{"compound": "Ba1 Fe1 Ni3 O8", "space_group": "No. 12", "system": "at 300 K", "method": "r²SCAN+U", "lattice thermal conductivity (a) [W/(m K)]": 15, "lattice thermal conductivity (b) [W/(m K)]": 19, "lattice thermal conductivity (c) [W/(m K)]": 7.5}
{"compound": "Cs1 Gd1 Mn1 Se3", "space_group": "No. 63", "system": "at 600 K", "method": "r²SCAN+rVV10", "lattice thermal conductivity [W/(m K)]": 0.72, "isotopically pure lattice thermal conductivity [W/(m K)]": 0.73, "lattice thermal conductivity in 100 nm grains [W/(m K)]": 0.63, "lattice thermal diffusivity [mm²/s]": 0.54, "isochoric heat capacity [MJ/(m³ K)]": 1.34, "heat capacity weighted anharmonic linewidth percent of frequency": 4.3}
{"compound": "ZrO2", "space_group": "Pca21", "system": "at 600 K", "method": "r²SCAN", "lattice thermal conductivity (a) [W/(m K)]": 4.4, "lattice thermal conductivity (b) [W/(m K)]": 4.1, "lattice thermal conductivity (c) [W/(m K)]": 5.0}
{"compound": "Mg1 Mn2 O6 Zn1", "space_group": "No. 146", "system": "at 600 K", "method": "r²SCAN+U", "lattice thermal conductivity [W/(m K)]": 5.3, "isotopically pure lattice thermal conductivity [W/(m K)]": 5.3, "lattice thermal conductivity in 100 nm grains [W/(m K)]": 3.7, "lattice thermal diffusivity [mm²/s]": 1.4, "isochoric heat capacity [MJ/(m³ K)]": 3.89, "heat capacity weighted anharmonic linewidth percent of frequency": 2.6}